DFT results

Formula & Space group & Case & Theory & Surface ionization energy [eV] \\
\hline
ordered Ga$_{0.4}$Al$_{0.6}$N(001) surface & I4/mmm & slab thickness = 10.3 Å & HSE03 & 5.4 \\